Computed values

Ba₂LaTaO₆ [C2/m, no. 12], p-type carriers | HSE06+SOC | thermopower S with 1e+18 carriers/cm³ at 600 K: 828 uV/K | thermopower S with 1e+19 carriers/cm³ at 600 K: 629 uV/K | thermopower S with 1e+20 carriers/cm³ at 600 K: 431 uV/K | thermopower S with 1e+21 carriers/cm³ at 600 K: 235 uV/K
La₂AgCuO₂S₂ [P4̄m2, no. 115], p-type carriers | HSE06+SOC | thermopower S with 1e+18 carriers/cm³ at 600 K: 665 uV/K | thermopower S with 1e+19 carriers/cm³ at 600 K: 468 uV/K | thermopower S with 1e+20 carriers/cm³ at 600 K: 274 uV/K | thermopower S with 1e+21 carriers/cm³ at 600 K: 108 uV/K
PtOF₂ [Pca2₁, no. 29], electrons in the conduction band | HSE06+SOC | thermopower S with 1e+18 carriers/cm³ at 600 K: -665 uV/K | thermopower S with 1e+19 carriers/cm³ at 600 K: -467 uV/K | thermopower S with 1e+20 carriers/cm³ at 600 K: -272 uV/K | thermopower S with 1e+21 carriers/cm³ at 600 K: -108 uV/K
Cd₂TeSe [I4̄2d, no. 122], p-type carriers | r2SCAN+SOC (remark: The undoped crystal's own electrons and holes change the coefficient by 10 μV/K or more up to 10¹⁸ per cm³ at 900 K, and the second set's often at heavier doping and lower temperature too. Those values hang on the gap, and on giving electrons and holes the same relaxation time. r2SCAN usually makes a gap too narrow. HSE06 gives these bands a gap of 1.27 eV) | thermopower S with 1e+18 carriers/cm³ at 600 K: 591 uV/K | thermopower S with 1e+19 carriers/cm³ at 600 K: 394 uV/K | thermopower S with 1e+20 carriers/cm³ at 600 K: 209 uV/K | thermopower S with 1e+21 carriers/cm³ at 600 K: 78 uV/K
InNbO₄ (indium orthoniobate) [Pnc2, no. 30], electrons in the conduction band | HSE06+SOC | thermopower S with 1e+18 carriers/cm³ at 600 K: -802 uV/K | thermopower S with 1e+19 carriers/cm³ at 600 K: -603 uV/K | thermopower S with 1e+20 carriers/cm³ at 600 K: -405 uV/K | thermopower S with 1e+21 carriers/cm³ at 600 K: -209 uV/K
scheelite-type rubidium perrhenate, electrons in the conduction band | HSE06+SOC | thermopower S with 1e+18 carriers/cm³ at 600 K: -738 uV/K | thermopower S with 1e+19 carriers/cm³ at 600 K: -540 uV/K | thermopower S with 1e+20 carriers/cm³ at 600 K: -344 uV/K | thermopower S with 1e+21 carriers/cm³ at 600 K: -166 uV/K
LaTe3 [Cmcm], holes | HSE06+SOC | thermopower S with 1e+21 carriers/cm³ at 600 K: -1 uV/K
scheelite calcium tungsten oxide, p-type carriers | HSE06+SOC | thermopower S with 1e+18 carriers/cm³ at 600 K: 808 uV/K | thermopower S with 1e+19 carriers/cm³ at 600 K: 610 uV/K | thermopower S with 1e+20 carriers/cm³ at 600 K: 413 uV/K | thermopower S with 1e+21 carriers/cm³ at 600 K: 222 uV/K
Ca₄GeS₅ [I4, no. 79], electrons in the conduction band | r2SCAN+SOC | thermopower S with 1e+18 carriers/cm³ at 600 K: -602 uV/K | thermopower S with 1e+19 carriers/cm³ at 600 K: -405 uV/K | thermopower S with 1e+20 carriers/cm³ at 600 K: -215 uV/K | thermopower S with 1e+21 carriers/cm³ at 600 K: -70 uV/K
Rb₃Au₇ [Cmmm, no. 65], p-type carriers | r2SCAN+SOC (remark: The undoped crystal's own electrons and holes change the coefficient by 10 μV/K or more up to 10²¹ per cm³ at 300 K, up to 10²¹ at 600 K and up to 10²¹ at 900 K, and the second set's often at heavier doping and lower temperature too. Those values, of which some even have their sign reversed, hang on the overlap, and on giving electrons and holes the same relaxation time. r2SCAN can close a real gap. HSE06 gives these bands no gap) | thermopower S with 1e+18 carriers/cm³ at 600 K: -3 uV/K | thermopower S with 1e+19 carriers/cm³ at 600 K: -3 uV/K | thermopower S with 1e+20 carriers/cm³ at 600 K: -3 uV/K | thermopower S with 1e+21 carriers/cm³ at 600 K: -1 uV/K
Ba₂MgBi₂ [Ibam, no. 72], p-type carriers | r2SCAN+SOC (remark: The undoped crystal's own electrons and holes change the coefficient by 10 μV/K or more up to 10¹⁸ per cm³ at 600 K and up to 10¹⁹ at 900 K, and the second set's often at heavier doping and lower temperature too. Those values hang on the gap, and on giving electrons and holes the same relaxation time. r2SCAN usually makes a gap too narrow. HSE06 gives these bands a gap of 0.51 eV) | thermopower S with 1e+18 carriers/cm³ at 600 K: 242 uV/K | thermopower S with 1e+19 carriers/cm³ at 600 K: 357 uV/K | thermopower S with 1e+20 carriers/cm³ at 600 K: 191 uV/K | thermopower S with 1e+21 carriers/cm³ at 600 K: 64 uV/K
BaCaMgAsP [Cmc2₁, no. 36], electrons in the conduction band | r2SCAN+SOC | thermopower S with 1e+18 carriers/cm³ at 600 K: -496 uV/K | thermopower S with 1e+19 carriers/cm³ at 600 K: -300 uV/K | thermopower S with 1e+20 carriers/cm³ at 600 K: -130 uV/K | thermopower S with 1e+21 carriers/cm³ at 600 K: -61 uV/K